NpBC [#63] | r2SCAN | unit-cell volume 150.6 Å³ | number of atoms in the cell 12
Rb2NaRuF6 [#225] | r2SCAN+D3(BJ) | unit-cell volume 603.5 Å³ | number of formula units Z 4